DFT results

With HISS, we obtain for BiBa3As4 (#71) a unit cell volume of 536.6 Å³ and a number of formula units Z of 2.

With r2SCAN+rVV10, we obtain for Tl2EuAs2 (#166) a cell volume (hexagonal axes, Z = 3) of 435.3 Å³.